Task: estimate the DFT (r2SCAN) result for monoclinic Sr2NiGa2 (C2/m).
Answer: N(E_F) 0.65 per eV per atom

Task: estimate the DFT (r2SCAN) result for rhombohedral terbium trialuminide (R-3m).
Answer: N(E_F) 0.27 per eV per atom

Q: What does DFT (r2SCAN) give for tetragonal La2AgAu3Si4 (P-4m2)?
A: The N(E_F) is 0.28 per eV per atom.

Task: estimate the DFT (r2SCAN) result for tetragonal SrMgInSn2 (I-4m2).
Answer: N(E_F) 0.32 per eV per atom

Task: estimate the DFT (r2SCAN) result for cubic Sc3InP (Pm-3m).
Answer: N(E_F) 0.44 per eV per atom

Task: estimate the DFT (r2SCAN) result for rhombohedral Y2Pd2Cu15 (R-3m).
Answer: N(E_F) 0.34 per eV per atom

Task: estimate the DFT (r2SCAN) result for monoclinic Y4CTeSe2 (P2/m).
Answer: N(E_F) 0.33 per eV per atom

Task: estimate the DFT (r2SCAN) result for orthorhombic EuMg3Ge3 (Cmcm).
Answer: N(E_F) 0.18 per eV per atom

Q: What does DFT (r2SCAN) give for orthorhombic Mg14ZnGa (Amm2)?
A: The N(E_F) is 0.35 per eV per atom.

Task: estimate the DFT (r2SCAN) result for tetragonal CaLaS2 (P4/mmm).
Answer: N(E_F) 0.31 per eV per atom

Q: What does DFT (r2SCAN) give for orthorhombic MgPd8Sn2 (Immm)?
A: The N(E_F) is 0.32 per eV per atom.

Q: What does DFT (r2SCAN) give for orthorhombic Ni8GeSi2 (Immm)?
A: The N(E_F) is 0.42 per eV per atom.

Task: estimate the DFT (r2SCAN) result for monoclinic CaY2ScAs4 (P2/m).
Answer: N(E_F) 0.35 per eV per atom

Task: estimate the DFT (r2SCAN) result for trigonal PtAs (P-3m1).
Answer: N(E_F) 0.36 per eV per atom

Q: What does DFT (r2SCAN) give for Ba3Zn4Si2 (C2/m)?
A: The N(E_F) is 0.49 per eV per atom.

Task: estimate the r2SCAN+rVV10 result for CsEuS2 (R-3m).
Answer: N(E_F) 0.66 per eV per atom